Formula; Symmetry; Method; Result
V2CoIr5; Pbam; r2SCAN meta-GGA; "magnitude of e²qQ/h at the Co site 15.4 MHz; max. NQR freq. (Co) 3.29 MHz"
hexagonal PtMgSr; P-62m; r2SCAN meta-GGA; "magnitude of e²qQ/h at the Mg site 3.48 MHz; max. NQR freq. (Mg) 0.962 MHz"
tetragonal Zn2VTi; P4/mmm; r2SCAN meta-GGA; "magnitude of e²qQ/h at the V site 0.344 MHz; max. NQR freq. (V) 0.070 MHz; electric field gradient Vzz at Zn -5.05 ×10²¹ V/m²; ηQ(Zn) 0.19; magnitude of e²qQ/h at the Zn site 14.9 MHz; max. NQR freq. (Zn) 4.43 MHz"
tetragonal MnSrCl4; I4_1/amd; r2SCAN+U+rVV10; "magnitude of e²qQ/h at the Mn site 25.3 MHz; max. NQR freq. (Mn) 7.59 MHz; electric field gradient Vzz at Cl 6.37 ×10²¹ V/m²; ηQ(Cl) 0.64; magnitude of e²qQ/h at the Cl site 12.6 MHz; max. NQR freq. (Cl) 6.71 MHz"
Ta2NiB2; Immm; r2SCAN meta-GGA; "magnitude of e²qQ/h at the Ni site 14.2 MHz; max. NQR freq. (Ni) 7.67 MHz; electric field gradient Vzz at B 0.53 ×10²¹ V/m²; ηQ(B) 0.17; magnitude of e²qQ/h at the B site 0.523 MHz; max. NQR freq. (B) 0.263 MHz"
C22H34Cu2I2O4S4; C2/m; r2SCAN+rVV10; "magnitude of e²qQ/h at the O site 11.8 MHz; max. NQR freq. (O) 3.16 MHz; electric field gradient Vzz at S -21.6 ×10²¹ V/m²; ηQ(S) 0.66; magnitude of e²qQ/h at the S site 36.3 MHz; max. NQR freq. (S) 19.4 MHz"
monoclinic Sc6GeAs2Se3; C2/m; r2SCAN meta-GGA; "magnitude of e²qQ/h at the As site 2.81 MHz; max. NQR freq. (As) 1.41 MHz"
ZrCoIn5; P4/mmm; r2SCAN meta-GGA; "magnitude of e²qQ/h at the Co site 10.1 MHz; max. NQR freq. (Co) 2.16 MHz"
orthorhombic Ga2MgSrSi; Imm2; r2SCAN meta-GGA; "magnitude of e²qQ/h at the Mg site 5.26 MHz; max. NQR freq. (Mg) 1.57 MHz; electric field gradient Vzz at Si -4.86 ×10²¹ V/m²; ηQ(Si) 0.35"
monoclinic NbMnSr2O6; C2/c; r2SCAN+U; "magnitude of e²qQ/h at the Mn site 32.1 MHz; max. NQR freq. (Mn) 9.45 MHz; electric field gradient Vzz at Nb 1.87 ×10²¹ V/m²; ηQ(Nb) 0.94; magnitude of e²qQ/h at the Nb site 14.5 MHz; max. NQR freq. (Nb) 2.23 MHz"
monoclinic LaBaBr5; C2/c; r2SCAN+rVV10; "magnitude of e²qQ/h at the La site 35.1 MHz; max. NQR freq. (La) 7.35 MHz"
hexagonal Ni2AsSe2; P6_3/mmc; r2SCAN+rVV10; "magnitude of e²qQ/h at the As site 87.1 MHz; max. NQR freq. (As) 43.5 MHz; electric field gradient Vzz at Se 1.41 ×10²¹ V/m²; ηQ(Se) 0.00"
tetragonal AuCuHf; I4mm; r2SCAN meta-GGA; "magnitude of e²qQ/h at the Cu site 7.50 MHz; max. NQR freq. (Cu) 3.75 MHz"
tetragonal AlNiTa2; P4mm; r2SCAN meta-GGA; "magnitude of e²qQ/h at the Al site 2.87 MHz; max. NQR freq. (Al) 0.861 MHz"
cubic Ga2V3N; P4_132; r2SCAN meta-GGA; "magnitude of e²qQ/h at the Ga site 17.0 MHz; max. NQR freq. (Ga) 8.50 MHz; electric field gradient Vzz at N -0.80 ×10²¹ V/m²; ηQ(N) 0.00; magnitude of e²qQ/h at the N site 0.397 MHz; max. NQR freq. (N) 0.297 MHz"
monoclinic PuRb2I4Br2; C2/m; r2SCAN+U; "magnitude of e²qQ/h at the I site 281 MHz; max. NQR freq. (I) 82.1 MHz; electric field gradient Vzz at Br 8.82 ×10²¹ V/m²; ηQ(Br) 0.04; magnitude of e²qQ/h at the Br site 65.9 MHz; max. NQR freq. (Br) 32.9 MHz"
trigonal IrGaCaO6; P-31c; r2SCAN meta-GGA; "magnitude of e²qQ/h at the Ga site 7.80 MHz; max. NQR freq. (Ga) 4.12 MHz; electric field gradient Vzz at O 6.04 ×10²¹ V/m²; ηQ(O) 0.27; magnitude of e²qQ/h at the O site 3.74 MHz; max. NQR freq. (O) 1.11 MHz"
V3MoRu; C2/m; r2SCAN meta-GGA; "magnitude of e²qQ/h at the Ru site 18.1 MHz; max. NQR freq. (Ru) 5.43 MHz"
tetragonal AlKF4; P4/mmm; r2SCAN meta-GGA; "magnitude of e²qQ/h at the Al site 8.30 MHz; max. NQR freq. (Al) 2.49 MHz"
orthorhombic ZrGe; Cmcm; r2SCAN meta-GGA; "magnitude of e²qQ/h at the Ge site 32.4 MHz; max. NQR freq. (Ge) 5.33 MHz"
monoclinic Co2Zr2Ge; C2/c; r2SCAN meta-GGA; "magnitude of e²qQ/h at the Co site 31.5 MHz; max. NQR freq. (Co) 6.16 MHz; electric field gradient Vzz at Ge -4.66 ×10²¹ V/m²; ηQ(Ge) 0.68; magnitude of e²qQ/h at the Ge site 22.1 MHz; max. NQR freq. (Ge) 3.54 MHz"
tetragonal PdSrSb; I4_1md; r2SCAN+rVV10; "magnitude of e²qQ/h at the Pd site 155 MHz; max. NQR freq. (Pd) 46.6 MHz; electric field gradient Vzz at Sb -2.98 ×10²¹ V/m²; ηQ(Sb) 0.66; magnitude of e²qQ/h at the Sb site 39.2 MHz; max. NQR freq. (Sb) 11.0 MHz"
CoMnFeO4; P4122; r2SCAN+U; "magnitude of e²qQ/h at the Mn site 33.9 MHz; max. NQR freq. (Mn) 9.96 MHz; electric field gradient Vzz at Fe 4.81 ×10²¹ V/m²; ηQ(Fe) 0.73"
La5AlS4; I4/m; r2SCAN+rVV10; "magnitude of e²qQ/h at the S site 0.861 MHz; max. NQR freq. (S) 0.481 MHz"